Computed values

Within r²SCAN+D3(BJ), ReMo₂SSe₅ (space group No. 8) (at 4 GPa) is found to have a maximum first-shell bond length around selenium of 2.526 Å and a volume change of -6.578 %.